Computed values

- La₅Pt₃ [P6₃/mcm]: r²SCAN colour CIELAB (L*) 84, colour CIELAB (a*) -4, colour CIELAB (b*) 22, colour CIELAB (C*) 22
- CuNiF₄ [P2₁/c]: r²SCAN+U shear modulus 39.3 GPa, Young's modulus 106 GPa, Poisson ratio 0.35, density 4.90 g/cm³, hydrostatic bulk modulus 112 GPa, universal anisotropy index 2.0
- BaHf(AsO₄)₂ [C2/m]: r²SCAN bulk modulus 53 GPa
- Sr₂Zn₃InSn₄ [P-4m2]: r²SCAN absorption of a small sphere in water (400 to 700 nm) 11 μm²/μm³, absorption of a small sphere in water (700 to 1350 nm) 5.1 μm²/μm³
- Mn₃FeN [Cmmm]: r²SCAN energy of formation -0.22 eV per atom
- AlCr₂Te₄ [Fd-3m]: r²SCAN+rVV10 states at Fermi level with spin-orbit coupling 0.35 per eV per atom
- A15 V₃Ge: HSE12s lowest optical phonon at the zone centre (negative if imaginary) 129.5 cm⁻¹
- MnPtF₆ [R-3], +3% uniaxial strain along [11-20]: HISS largest spin moment on one atom 4.471 μB
- Pd₃Se₄ [P-1], Se-site Te (5-fold site), 1 in 20: r²SCAN (remark: doubtful: it includes the strain energy of another functional's geometry) substitution energy 0.07 eV
- BaNb₂O₆ [C2/m]: r²SCAN energy of formation -3.08 eV per atom
- Zr₂Ru₆C [Fm-3m]: PET-MAD-S 1.6 (machine-learned potential) energy of formation -0.33 eV per atom
- Sc2IrAg [Fm-3m]: MGGAC density of states within about 0.4 eV of the Fermi level 0.569 states/eV per atom
- LiMo₂O₅(AsO₄) [Pmmn]: r²SCAN elastic constant (C11) 128 GPa, elastic constant (C12) 33.7 GPa, elastic constant (C13) 33.6 GPa, elastic constant (C22) 155 GPa, elastic constant (C23) 28.4 GPa, elastic constant (C33) 74.3 GPa
- C₂₂H₃₆N₆NiO₂S₄ [P-1]: r²SCAN+rVV10 mean Bader charge (N) -1.32 e, mean Bader charge (H) 0.07 e, mean Bader charge (Ni) 0.54 e, mean Bader charge (C) 0.36 e, mean Bader charge (O) -1.25 e, mean Bader charge (S) -0.10 e
- InGa₃As₄ [Pmn2₁]: r²SCAN volume 24.1 Å³ per atom
- Ag₂CdGeSe₃Te [Cm]: HSEsol calculated band gap 0.66 eV
- InHfRuO₆ [P4₂nm]: r²SCAN sizes of spin moments (with spin-orbit coupling, Ru) 1.59 μB
- MoN(10-10)/KZnF₃(100) interface: r²SCAN+rVV10 shortest distance across 1.92 Å
- MgCd₅S₆ [Cm], -1.2% biaxial strain in the (010) plane: WC volume 24.3 Å³ per atom
- RbK₂H₂F [I4/mmm], -0.75% biaxial strain in the (001) plane: LAK volume 21.7 Å³ per atom
- C₁₈H₁₂CrF₆ [P-1]: HSE calculated band gap 2.69 eV
- BaFeRhO6 [P312], at 600 K: r²SCAN+U lattice thermal conductivity (a) 3.5 W/(m K), lattice thermal conductivity (b) 3.5 W/(m K), lattice thermal conductivity (c) 1.6 W/(m K)
- ZrN(100)/KI(100) interface: r²SCAN+rVV10 (remark: this method failed a lab check: work of separation) work of separation 0.38 J/m²
- NiAl₂O₄ [Imma], start: r²SCAN: spin-polarised G0W0@r²SCAN (with r²SCAN+U's spin-orbit coupling added) band gap by G0W0 from r2SCAN with spin-orbit coupling 5.35 eV, splitting of the conduction edge between the spins by G0W0 from r2SCAN with spin-orbit coupling 0.00 eV, margin from the conduction edge up to the lowest empty d level by G0W0 from r2SCAN with spin-orbit coupling 0.41 eV
- Fd-3m C(111) on P63mc ZnS(0001)A [4H polytype]: r²SCAN+rVV10 with HSE06 band edges valence offset (film less substrate) -0.632 eV, conduction offset (film less substrate) 1.23 eV
- Sr(PF₆)₂ [P-4m2]: r²SCAN+rVV10 bulk modulus 18 GPa
- LaSi on a Si(110) substrate, with interfacial B: r²SCAN with HSE06 band edges (remark: this method failed its lab check) electron barrier 0.55 eV, hole barrier 0.56 eV
- Cu₂HfO₄ [P-1]: r²SCAN calculated least direct gap 0.80 eV
- Ba₂PdAu₃Zn₄ [P-4m2]: r²SCAN nearest neighbours (Au–Zn) 2.61 Å, nearest neighbours (Pd–Zn) 2.61 Å, nearest neighbours (Ba–Pd) 3.41 Å
- Ti2FeNi9 [P4/mmm]: r²SCAN + spin-orbit coupling orbital moments (spins along c, Ti) -0.002 μB, orbital moments (spins along a, Ti) -0.002 μB
- Ti₃WCu₂ [P4/mmm]: HISS volume 15.0 Å³ per atom
- CuAlGeSe₄ [I-4], free carriers (electrons): HSE06 + spin-orbit coupling highest power factor over relaxation time (300 K) 9.5 ×10¹⁰ W/(m K² s), highest power factor over relaxation time (600 K) 25 ×10¹⁰ W/(m K² s), highest power factor over relaxation time (900 K) 41 ×10¹⁰ W/(m K² s)